DFT results

NiZrGe (P-62m, No. 189) was studied in r2SCAN, where its calculated density equals 7.91 g cm⁻³, its decomposition energy ΔEd (compound minus competing phases) equals 98 meV atom⁻¹, its atomisation energy per atom equals 5.50 eV per atom and its DOS at the Fermi level equals 0.51 per eV per atom. Within r²SCAN+rVV10, AsPO4 (P21/m, No. 11) is found to have a calculated density of 3.74 g cm⁻³. a-S31Sb15Se54 was studied in r²SCAN+rVV10, where its mass density (ρ) equals 4.032 g cm⁻³, its modulus of elasticity equals 13.825 GPa and its mean nearest-neighbour bond distance equals 2.410 Å. NbSbO4 (Pbcn, No. 60) was studied in r2SCAN, where its calculated density equals 5.53 g cm⁻³, its decomposition energy ΔEd (compound minus competing phases) equals 206 meV atom⁻¹ and its atomisation energy per atom equals 5.49 eV per atom. Measurements on NbSbO4 (stibiocolumbite, Pna21) find a density of 5.68 g/cm³ (calculated from unit cell, X-ray). Within r²SCAN+rVV10, InCu6P3 (P4/mmm, No. 123) is found to have a calculated density of 6.36 g cm⁻³, a decomposition energy ΔEd (compound minus competing phases) of 238 meV atom⁻¹, an atomisation energy per atom of 3.71 eV per atom and a DOS at the Fermi level of 0.36 per eV per atom. Within rev-vdW-DF2, SnNH3ICl (P-1, No. 2) is found to have a calculated density of 3.67 g cm⁻³ and a decomposition energy ΔEd (compound minus competing phases) of -8 meV atom⁻¹. a-As22Ge15Te63 was studied in r²SCAN+rVV10 (remark: a learned potential made the glass), where its mass density (ρ) equals 5.38 g cm⁻³. Within r2SCAN, GaPdRh2 (I4/mmm, No. 139) is found to have a calculated density of 11.28 g cm⁻³, an average nearest-neighbour interatomic distance of 2.675 Å, a lattice parameter a of 3.946 Å, a lattice constant c of 7.225 Å and a ⟨dNN⟩ (Ga site, 12-fold coordination) of 2.713 Å. In3BN4 (P-43m, No. 215) was studied in r2SCAN, where its calculated density equals 6.832 g cm⁻³, its average nearest-neighbour interatomic distance equals 1.836 Å, its lattice parameter a equals 4.641 Å and its ⟨dNN⟩ (B site, 4-fold coordination) equals 1.642 Å. Within r2SCAN, ZrCd3 (Pm-3m) is found to have a calculated density of 8.42 g cm⁻³. Cr3Ta3N (Fd-3m, No. 227) was studied in r2SCAN, where its calculated density equals 12.76 g cm⁻³, its decomposition energy ΔEd (compound minus competing phases) equals 40 meV atom⁻¹, its atomisation energy per atom equals 5.99 eV per atom and its DOS at the Fermi level equals 0.60 per eV per atom. Within r2SCAN, wurtzite BeO (P63mc) is found to have a calculated density of 3.03 g cm⁻³, a decomposition energy ΔEd (compound minus competing phases) of -2964 meV atom⁻¹ and an atomisation energy per atom of 6.30 eV per atom. When it is measured, the density is 3.01 g/cm³ (theoretical density) and the cohesive energy is 6.093 eV per atom. Hf4TaN4 (I4/m) was studied in r2SCAN, where its calculated density equals 14.06 g cm⁻³, its decomposition energy ΔEd (compound minus competing phases) equals 77 meV atom⁻¹, its atomisation energy per atom equals 7.52 eV per atom and its DOS at the Fermi level equals 0.27 per eV per atom. Within r2SCAN, ZnBaGe (P63/mmc, No. 194) is found to have a calculated density of 5.52 g cm⁻³, a decomposition energy ΔEd (compound minus competing phases) of -52 meV atom⁻¹, an atomisation energy per atom of 3.06 eV per atom and a DOS at the Fermi level of 0.17 per eV per atom. Cd4BaGe2 (P42/mnm, No. 136) was studied in r2SCAN, where its calculated density equals 7.12 g cm⁻³, its decomposition energy ΔEd (compound minus competing phases) equals 72 meV atom⁻¹, its atomisation energy per atom equals 2.25 eV per atom and its DOS at the Fermi level equals 0.35 per eV per atom. Co11Er3B4 (P6/mmm, No. 191) was studied in r2SCAN, where its calculated density equals 9.50 g cm⁻³ and its decomposition energy ΔEd (compound minus competing phases) equals 31 meV atom⁻¹.